When Nb₂IrAl₃(112̄0) surface [P6₃/mmc] is calculated with DFT-PBEsol, the WF is 4.0 eV.

We ran SevenNet-0 (machine-learned potential) on ordered Al₀.₆In₀.₄N [Immm] and found that its volume per atom is 11 Å3/atom.

When YZnAl [P-6m2] is calculated with DFT-r2SCAN, the luminous transmittance T_lum for a 10 nm thin film is 41 %, the spectral width of the indefinite-permittivity range is 0.00 eV and the average interband ε₂ between 800 and 2500 nm is 23.

We ran PBEsol+D3 on NaSrBi [F4̄3m] and found that its E_f is -0.7 eV per atom.

We ran r2SCAN+rVV10 on Ta2MoTe2S4 [P3m1] and found that its degree of transport spin polarisation is 17 %.

We ran DFT-r2SCAN on Y₂ZnIn [P4/mmm] (remark: metallic, and in good metals electrons carry most of the heat) and found that its K/μ is 1.69, its longitudinal elastic wave velocity (vl) is 4.36 km s⁻¹, its S-wave velocity VS is 2.51 km s⁻¹, its mean sound velocity vm is 2.78 km s⁻¹, its Debye temperature TD is 285 K and its κph,min is 0.62 W/(m·K).

We ran r2SCAN + spin-orbit coupling on Rb₂KInSb₂ [Ibam] and found that its spin-splitting energy ΔE (VB) is 0.00 meV, its k-linear spin-splitting coefficient of the valence band is 0.00 eV Å, its energy separation of the spin-split conduction bands is 0.00 meV and its spin-splitting strength α in the conduction band is 0.00 eV Å.

We ran DFT-r2SCAN on Au₄In [P2₁/c] and found that its average Bader volume of Au is 20.5 Å^3 and its average Bader volume of In is 19.4 Å^3.

When PbSnS₂ [P6₃mc] (on the lattice of CdSnS2) is calculated with rVV10, the lowest Γ-point phonon frequency excluding acoustic modes (imaginary reported as negative) is -46.27 cm⁻¹.

When α-FeSi₂ deposited on BP(001) is calculated with DFT-r2SCAN, the γ_int is 2.41 J/m^2.

We ran DFT-r2SCAN on MoPd5Cu4 [P4/mmm] and found that its Fermi-level DOS projected onto Mo 4d orbitals (per eV per Mo atom) is 1.17, its Fermi-level DOS projected onto Pd 4d orbitals (per eV per Pd atom) is 0.42 and its Fermi-level DOS projected onto Cu 3d orbitals (per eV per Cu atom) is 0.22.

We ran r2SCAN+rVV10 on a RbCl(110) [Fm3̄m]/SrCN₂(011̄2) [R3̄m] junction and found that its work of separation per unit area is 0.413 J/m^2, its shortest nearest-neighbor distance across the interface is 2.89 angstrom and its potential step due to the interface dipole is -0.533 eV.

We ran DFT-HSE06 on MnNi₅ [Cmmm] (+3.38% shear strain between [100] and [010]) and found that its near-Fermi-level density of states (DOS, window half-width ≈ 0.2 eV) is 0.291 states/eV per atom, its spin polarization P close to the Fermi level is -24.99 %, its maximum local spin moment is 3.994 μ_B, its strain energy is 4.113 meV/atom and its shear stress τ is 3.551 GPa.

We ran r2SCAN+rVV10 on a random alloy of CdSn0.35Si0.65As2 [I-42d] and found that its mixing energy is 9.5 meV/atom, its Ω (regular solution model) is 0.167 eV per shared site, its ρ_calc is 5.32 g/cc and its relative volume of mixing ΔV_mix/V_Vegard is 0.0 %.

When Mg₆ZnGa [I4/mmm] is calculated with DFT-r2SCAN, the EFG tensor eigenvalue Vzz for Zn is -0.83 ×10²¹ V/m², the EFG asymmetry parameter η at the Zn site is 0.00, the magnitude of the Zn quadrupole coupling constant is 2.45 MHz, the highest-frequency Zn NQR line is 0.735 MHz, the EFG tensor eigenvalue Vzz for Ga is -2.13 ×10²¹ V/m² and the EFG asymmetry parameter η at the Ga site is 0.00.

When an O_Sb center in K₃Au₃Sb₂ [R3̄m] (in the growth that favours it most) is calculated with r2SCAN+rVV10 with HSE06 band edges, the defect formation energy of the +1 charge state for EF at the valence band edge is 1.47 eV, the defect formation energy of the 0 charge state for EF at the valence band edge is 2.44 eV and the defect formation energy of the -1 charge state for EF at the valence band edge is 3.47 eV.

When CaYCuS3 [P21/m] is calculated with DFT-r2SCAN, the EFG tensor eigenvalue Vzz for Cu is 1.51 ×10²¹ V/m², the EFG asymmetry parameter η at the Cu site is 0.48, the magnitude of the Cu quadrupole coupling constant is 8.02 MHz and the highest-frequency Cu NQR line is 4.16 MHz.

When P4/mbm Nb3B2(100) on R-3m LaCuO2(01-12) is calculated with r2SCAN+rVV10 (remark: this method failed a lab check: work of separation), the work of separation per unit area is 2.22 J/m^2.

When CsNbB₂O₆ [Pmn2₁] is calculated with DD-r2SCANH with spin-orbit coupling, the calculated E_gap is 6.5 eV.

We ran DFT-r2SCAN on La₉In₅S₂₁ [R3] and found that its ΔE_hull is 4 meV/atom, its cohesive energy is 5.03 eV per atom and its ρ_calc is 4.78 g/cc.

When UOF4 [R3m] is calculated with DFT-r2SCAN, the average Bader volume of U is 14.1 Å^3, the average Bader volume of O is 18.2 Å^3 and the average Bader volume of F is 15.8 Å^3.

We ran HSE06 + spin-orbit coupling on conduction-band electrons in hilgardite-1A (Ca₂B₅O₉Cl·H₂O) and found that its Seebeck coefficient (1e+18 cm⁻³ doping, 900 K) is -565 μV/K, its Seebeck coefficient (1e+19 cm⁻³ doping, 900 K) is -368 μV/K and its Seebeck coefficient (1e+20 cm⁻³ doping, 900 K) is -181 μV/K.

When Ba₃Ce₂O₅F₂ [I4/mmm] is calculated with r2SCAN+U, the net magnetic moment μ is 0.0 μB/atom.

We ran r2SCAN+rVV10 on CuPt-ordered In₀.₅Ga₀.₅As [R3m] and found that its rigidity modulus is 35.5 GPa, its modulus of elasticity is 90.2 GPa, its ν is 0.27, its ρ_calc is 5.49 g/cc, its bulk modulus (K) is 65.4 GPa and its A^U is 0.54.